intermetallic Y3PdPt2Sn3 in P-62m by DFT (r2SCAN) → field gradient Vzz (Sn) 9.46 ×10²¹ V/m², field gradient's asymmetry (Sn) 0.08
SrZr(PO4)2 in P-3m1 by DFT (r2SCAN) → field gradient Vzz (Sr) -3.78 ×10²¹ V/m², field gradient's asymmetry (Sr) 0.00, quadrupole coupling size (Sr) 27.9 MHz, highest NQR line (Sr) 4.65 MHz, field gradient Vzz (Zr) -5.52 ×10²¹ V/m², field gradient's asymmetry (Zr) 0.00
Tl2AgNbS4 (thallium silver niobium sulfide) in Fddd by r2SCAN+rVV10 → field gradient Vzz (Tl) -4.79 ×10²¹ V/m², field gradient's asymmetry (Tl) 0.39, field gradient Vzz (Ag) -4.81 ×10²¹ V/m², field gradient's asymmetry (Ag) 0.44, field gradient Vzz (Nb) 1.52 ×10²¹ V/m², field gradient's asymmetry (Nb) 0.62
intermetallic RhPd2Pt8 in C2/m by DFT (r2SCAN) → field gradient Vzz (Rh) -1.12 ×10²¹ V/m², field gradient's asymmetry (Rh) 0.55, field gradient Vzz (Pd) -0.57 ×10²¹ V/m², quadrupole coupling size (Pd) 9.03 MHz, highest NQR line (Pd) 2.67 MHz
terbium phosphate in I41/amd by DFT (r2SCAN) → field gradient Vzz (P) -0.91 ×10²¹ V/m², field gradient's asymmetry (P) 0.00, field gradient Vzz (O) 8.99 ×10²¹ V/m², field gradient's asymmetry (O) 0.13, quadrupole coupling size (O) 5.57 MHz, highest NQR line (O) 1.66 MHz
molybdenum pentafluoride in Pbcm by r2SCAN+U+rVV10 → field gradient Vzz (Mo) 5.16 ×10²¹ V/m², field gradient's asymmetry (Mo) 0.48, quadrupole coupling size (Mo) 2.75 MHz, highest NQR line (Mo) 0.791 MHz
Y2MgTe4 in C2/m by r2SCAN+rVV10 → field gradient Vzz (Y) -0.90 ×10²¹ V/m², field gradient's asymmetry (Y) 0.56, field gradient Vzz (Mg) -0.63 ×10²¹ V/m², field gradient's asymmetry (Mg) 0.41, quadrupole coupling size (Mg) 3.01 MHz, highest NQR line (Mg) 0.875 MHz
BaNiCuAs2 (barium nickel copper arsenide) in I-4m2 by DFT (r2SCAN) → field gradient Vzz (As) 4.91 ×10²¹ V/m², field gradient's asymmetry (As) 0.46, quadrupole coupling size (As) 36.9 MHz, highest NQR line (As) 19.1 MHz
Y2CSe in P63/mmc by DFT (r2SCAN) → field gradient Vzz (Y) 0.61 ×10²¹ V/m², field gradient's asymmetry (Y) 0.00, field gradient Vzz (C) 0.35 ×10²¹ V/m², field gradient's asymmetry (C) 0.00, field gradient Vzz (Se) 5.11 ×10²¹ V/m², field gradient's asymmetry (Se) 0.00
AsP in R-3m by r2SCAN+rVV10 → field gradient Vzz (As) -11.3 ×10²¹ V/m², field gradient's asymmetry (As) 0.00, quadrupole coupling size (As) 85.2 MHz, highest NQR line (As) 42.6 MHz, field gradient Vzz (P) -2.81 ×10²¹ V/m², field gradient's asymmetry (P) 0.00
intermetallic Y4NiPd3 in Pmm2 by DFT (r2SCAN) → field gradient Vzz (Ni) -3.29 ×10²¹ V/m², field gradient's asymmetry (Ni) 0.31, quadrupole coupling size (Ni) 12.9 MHz, highest NQR line (Ni) 6.54 MHz
intermetallic VMn2Al3 in P4mm by DFT (r2SCAN) → field gradient Vzz (V) 0.90 ×10²¹ V/m², field gradient's asymmetry (V) 0.00, quadrupole coupling size (V) 1.13 MHz, highest NQR line (V) 0.241 MHz
intermetallic ScCu5Ga7 in Imm2 by DFT (r2SCAN) → field gradient Vzz (Sc) -0.45 ×10²¹ V/m², field gradient's asymmetry (Sc) 0.15, quadrupole coupling size (Sc) 2.40 MHz, highest NQR line (Sc) 0.513 MHz
Ba2LaF6 (barium lanthanum fluoride) in Immm by DFT (r2SCAN) → field gradient Vzz (Ba) 4.34 ×10²¹ V/m², field gradient's asymmetry (Ba) 0.65, quadrupole coupling size (Ba) 24.8 MHz, highest NQR line (Ba) 13.2 MHz, field gradient Vzz (La) -2.75 ×10²¹ V/m², field gradient's asymmetry (La) 0.29
CsRb2BAs2 in C2/c by r2SCAN+rVV10 → field gradient Vzz (Cs) -5.09 ×10²¹ V/m², field gradient's asymmetry (Cs) 0.95, quadrupole coupling size (Cs) 0.422 MHz, highest NQR line (Cs) 0.082 MHz, field gradient Vzz (Rb) 2.98 ×10²¹ V/m², field gradient's asymmetry (Rb) 0.29
intermetallic Ba3Pd2Zn4 in C2/m by DFT (r2SCAN) → field gradient Vzz (Pd) -7.03 ×10²¹ V/m², field gradient's asymmetry (Pd) 0.96, quadrupole coupling size (Pd) 112 MHz, highest NQR line (Pd) 29.9 MHz
CdIn2Br4 (cadmium indium bromide) in Pbam by r2SCAN+rVV10 → field gradient Vzz (Cd) -2.67 ×10²¹ V/m², field gradient's asymmetry (Cd) 0.93, field gradient Vzz (In) 1.79 ×10²¹ V/m², field gradient's asymmetry (In) 0.34, quadrupole coupling size (In) 33.3 MHz, highest NQR line (In) 5.50 MHz
palladium diselenide in Pbcn by DFT (r2SCAN) → field gradient Vzz (Se) 29.2 ×10²¹ V/m², field gradient's asymmetry (Se) 0.38
BaPd2S3 (barium palladium sulfide) in P41212 by DFT (r2SCAN) → field gradient Vzz (Ba) -3.73 ×10²¹ V/m², field gradient's asymmetry (Ba) 0.95, quadrupole coupling size (Ba) 21.3 MHz, highest NQR line (Ba) 12.1 MHz
PbPaF6 in Fm-3m by DFT (r2SCAN) → field gradient Vzz (Pb) 0.00 ×10²¹ V/m², field gradient Vzz (Pa) 0.00 ×10²¹ V/m², field gradient Vzz (F) 4.29 ×10²¹ V/m², field gradient's asymmetry (F) 0.00
intermetallic Fe2RhPd3 in Cmmm by DFT (r2SCAN) → field gradient Vzz (Fe) 1.96 ×10²¹ V/m², field gradient's asymmetry (Fe) 0.20, field gradient Vzz (Rh) 1.65 ×10²¹ V/m², field gradient's asymmetry (Rh) 0.45
intermetallic CaMg4Zn2 in P42/mnm by DFT (r2SCAN) → field gradient Vzz (Ca) 0.55 ×10²¹ V/m², field gradient's asymmetry (Ca) 0.08, quadrupole coupling size (Ca) 0.540 MHz, highest NQR line (Ca) 0.116 MHz, field gradient Vzz (Mg) 0.75 ×10²¹ V/m², field gradient's asymmetry (Mg) 0.05
intermetallic Nb4ZnGa in P4/mcc by DFT (r2SCAN) → field gradient Vzz (Nb) 5.86 ×10²¹ V/m², field gradient's asymmetry (Nb) 0.48, quadrupole coupling size (Nb) 45.3 MHz, highest NQR line (Nb) 7.41 MHz, field gradient Vzz (Zn) 2.08 ×10²¹ V/m², field gradient's asymmetry (Zn) 0.00
potassium trifluoroargentate(II) in Pnma by DFT (r2SCAN) → field gradient Vzz (K) -1.03 ×10²¹ V/m², field gradient's asymmetry (K) 0.94, quadrupole coupling size (K) 1.50 MHz, highest NQR line (K) 0.852 MHz, field gradient Vzz (Ag) -12.6 ×10²¹ V/m², field gradient's asymmetry (Ag) 0.03
intermetallic NbCo5 in Cmmm by DFT (r2SCAN) → field gradient Vzz (Nb) -1.04 ×10²¹ V/m², field gradient's asymmetry (Nb) 0.46, quadrupole coupling size (Nb) 8.02 MHz, highest NQR line (Nb) 1.31 MHz
Pb4ZnTiNb2O12 in Pm by DFT (r2SCAN) → field gradient Vzz (Zn) 10.6 ×10²¹ V/m², field gradient's asymmetry (Zn) 0.37, quadrupole coupling size (Zn) 31.4 MHz, highest NQR line (Zn) 9.18 MHz, field gradient Vzz (Ti) -2.12 ×10²¹ V/m², field gradient's asymmetry (Ti) 0.67
Ni6In2C (nickel indium carbide) in P4/mmm by DFT (r2SCAN) → field gradient Vzz (In) 0.40 ×10²¹ V/m², field gradient's asymmetry (In) 0.00, quadrupole coupling size (In) 7.51 MHz, highest NQR line (In) 1.25 MHz, field gradient Vzz (C) 0.03 ×10²¹ V/m²
BaAuF (barium gold fluoride) in Cmcm by r2SCAN+rVV10 → field gradient Vzz (Ba) 3.03 ×10²¹ V/m², field gradient's asymmetry (Ba) 0.98, quadrupole coupling size (Ba) 17.3 MHz, highest NQR line (Ba) 9.92 MHz, field gradient Vzz (F) 0.42 ×10²¹ V/m², field gradient's asymmetry (F) 0.57
Bi6TiV2O16 in C2 by DFT (r2SCAN) → field gradient Vzz (Ti) -7.65 ×10²¹ V/m², field gradient's asymmetry (Ti) 0.13, quadrupole coupling size (Ti) 45.7 MHz, highest NQR line (Ti) 9.77 MHz, field gradient Vzz (V) -3.59 ×10²¹ V/m², field gradient's asymmetry (V) 0.88
beta-silver selenide by DFT (r2SCAN) → field gradient Vzz (Se) -4.47 ×10²¹ V/m², field gradient's asymmetry (Se) 0.81
CsReF6 (cesium rhenium fluoride) in R-3 by DFT (r2SCAN) → field gradient Vzz (Cs) -4.61 ×10²¹ V/m², field gradient's asymmetry (Cs) 0.93, quadrupole coupling size (Cs) 0.382 MHz, highest NQR line (Cs) 0.074 MHz, field gradient Vzz (Re) -32.2 ×10²¹ V/m², field gradient's asymmetry (Re) 0.08
TmCo12B6 (thulium cobalt boride) in R-3m by DFT (r2SCAN) → field gradient Vzz (B) 0.75 ×10²¹ V/m², field gradient's asymmetry (B) 0.68, quadrupole coupling size (B) 0.736 MHz, highest NQR line (B) 0.395 MHz